r2SCAN+U run on Cu3Co9O16 (P-4) finished: largest atomic moment = 2.51 μB, magnetisation = 0.09 T, lead of parallel spins over the best other order = -2 meV per magnetic atom
r2SCAN+D3(BJ) run on Sn3Se4Te2 (P-3m1) finished: lowest optical phonon at the zone centre (negative if imaginary) = 17.05 cm⁻¹
r2SCAN+rVV10 run on LiBa2LaTe4 (P2/m) finished: electron density of states mass = 0.63 m_e, effective density of conduction states at 300 K = 1.3e+19 per cm³, distance to the next conduction band = 1.31 eV, hole mass = 0.97 m_e, hole density of states mass = 1.7 m_e, effective density of valence states at 300 K = 5.6e+19 per cm³
r2SCAN run on zinc-blende GaAs (F-43m), Ga on As's site next to a vacancy of As (remark: Ga_As–v_As(-3) can rearrange into a lower defect; Ga_As–v_As can rearrange into a lower defect; v_As can rearrange into a lower defect) finished: binding energy (positive if they attract) (Ga_As(-2) + v_As(-1) → Ga_As–v_As(-3)) = 0.03 eV
r2SCAN run on Y5Pt2Ge5 (C2/m) finished: mean Bader basin volume (Y) = 16.0 Å³, mean Bader basin volume (Pt) = 25.6 Å³, mean Bader basin volume (Ge) = 26.6 Å³
r2SCAN run on TaMo2 (I4/mmm) finished: colour CIELAB (L*) = 79, colour CIELAB (a*) = 3, colour CIELAB (b*) = -3, colour CIELAB (C*) = 4
r2SCAN run on Cr2P3 (C2/m) finished: plasma frequency = 2.01 eV, rms Fermi velocity = 3.59 ×10⁵ m/s, resistivity times mean free path = 44.8 ×10⁻¹⁶ Ω m², lowest plasma frequency = 1.24 eV, highest plasma frequency = 2.72 eV, resistivity times mean free path along best axis = 26.0 ×10⁻¹⁶ Ω m²
HSE06 run on Cd4Te3S (Pmm2) finished: computed least direct gap = 1.35 eV, computed band gap with spin-orbit coupling = 1.14 eV, computed least direct gap with spin-orbit coupling = 1.14 eV
r2SCAN run on tetragonal scheelite BVO, T = 300 K finished: cubic forces at classical thermal displacements percent of harmonic = 14, four phonon percent of heat carrying phonons scattering = 20, tunnelling percent of conductivity = 38
r2SCAN+rVV10 with HSE06 band edges run on CaAl2Si2-type BaMg2As2, vacancy on the As sublattice (V_As), Δμ at the growth limit of lowest defect ΔHf (remark: further charges may be stable) finished: formation energy with Fermi level at valence band top (charge +3) = -0.31 eV, formation energy with Fermi level at valence band top (charge +2) = -0.43 eV, formation energy with Fermi level at valence band top (charge +1) = 0.01 eV, formation energy with Fermi level at valence band top (charge 0) = 1.65 eV
r2SCAN+rVV10 with HSE06 band edges run on PdSeO3 (C2/m), Cl on O's site, site 4i at 0.11 0 0.87 (remark: further charges may be stable) finished: zero phonon line (hole capture at charge 0) = 1.19 eV, relaxation energy (hole capture at charge 0) = 0.29 eV, mean phonon energy (hole capture at charge 0) = 45 meV, lower bound on the Huang Rhys factor (hole capture at charge 0) = 6.5, classical barrier to nonradiative capture (hole capture at charge 0) = 0.70 eV, emission peak if radiative (hole capture at charge 0) = 0.90 eV
r2SCAN+rVV10 shifted to the HSE06 gap run on InVSe2 (Cm) finished: refractive index at 589 nm (at 11° from c) = 3.66, refractive index at 589 nm (along b) = 3.90, refractive index at 589 nm (at 16° from a) = 3.83